Calculated properties

formula, space group, functional, remark, result
LiAg3Pd3O8, "C2/m, No. 12", r2SCAN meta-GGA, -, energy above the ground-state hull 53 meV/atom; cohesive energy (E_coh) 3.57 eV atom⁻¹; crystallographic density D_x 6.61 g/cm^3
In2AlCrS6, "C2/c, No. 15", r2SCAN meta-GGA, -, energy above the ground-state hull 62 meV/atom; cohesive energy (E_coh) 3.86 eV atom⁻¹; crystallographic density D_x 3.98 g/cm^3
CsRbVSe3, "C2/m, No. 12", r2SCAN+rVV10, -, energy above the ground-state hull 9 meV/atom; cohesive energy (E_coh) 3.71 eV atom⁻¹; crystallographic density D_x 4.04 g/cm^3
AuPI3, "P-1, No. 2", r2SCAN+rVV10, -, energy above the ground-state hull 42 meV/atom; cohesive energy (E_coh) 2.39 eV atom⁻¹; crystallographic density D_x 6.05 g/cm^3; formation energy per atom including spin-orbit coupling -0.043 eV atom⁻¹
Bi2OS2, "P4/nmm, No. 129", r2SCAN+rVV10, -, energy above the ground-state hull 0.0 meV/atom; cohesive energy (E_coh) 3.61 eV atom⁻¹; crystallographic density D_x 7.63 g/cm^3; formation energy per atom including spin-orbit coupling -0.640 eV atom⁻¹
Ag4SiS4, "C2, No. 5", r2SCAN meta-GGA, -, energy above the ground-state hull 87 meV/atom; cohesive energy (E_coh) 3.39 eV atom⁻¹; crystallographic density D_x 5.26 g/cm^3
Na2Pu2O7, "C2/m, No. 12", r2SCAN+U, -, energy above the ground-state hull 0.0 meV/atom; crystallographic density D_x 6.83 g/cm^3
La4NiAl3O12, I4/mmm, r2SCAN+U, -, energy above the ground-state hull 34 meV/atom; crystallographic density D_x 6.72 g/cm^3
CsErP4O12, P21/c, r2SCAN meta-GGA, 4f levels left out, energy above the ground-state hull 0.0 meV/atom; crystallographic density D_x 4.24 g/cm^3
NaCa2TiCl8, "P2/m, No. 10", r2SCAN+U+rVV10, -, energy above the ground-state hull 31 meV/atom; crystallographic density D_x 2.37 g/cm^3
VSbS3, "Pnma, No. 62", r2SCAN+rVV10, -, energy above the ground-state hull 0.0 meV/atom; cohesive energy (E_coh) 4.19 eV atom⁻¹; crystallographic density D_x 4.34 g/cm^3; formation energy per atom including spin-orbit coupling -0.792 eV atom⁻¹
Li3Zn2SbO6, "C2/m, No. 12", r2SCAN meta-GGA, -, energy above the ground-state hull 13 meV/atom; cohesive energy (E_coh) 4.15 eV atom⁻¹; crystallographic density D_x 5.32 g/cm^3; formation energy per atom including spin-orbit coupling -1.877 eV atom⁻¹
K2TiTe2Se, "P-1, No. 2", r2SCAN+rVV10, -, energy above the ground-state hull 25 meV/atom; cohesive energy (E_coh) 3.60 eV atom⁻¹; crystallographic density D_x 3.56 g/cm^3; formation energy per atom including spin-orbit coupling -1.187 eV atom⁻¹
C12H12AlCl2N, "P21, No. 4", r2SCAN+rVV10, -, energy above the ground-state hull 177 meV/atom; cohesive energy (E_coh) 4.92 eV atom⁻¹; crystallographic density D_x 1.45 g/cm^3
Ba2NdBiO6, C2/m, r2SCAN meta-GGA, 4f levels left out, energy above the ground-state hull 0.0 meV/atom; crystallographic density D_x 7.19 g/cm^3; formation energy per atom including spin-orbit coupling -2.546 eV atom⁻¹
CeAgP4O12, "P21/c, No. 14", r2SCAN+U, -, energy above the ground-state hull 0.0 meV/atom; crystallographic density D_x 3.87 g/cm^3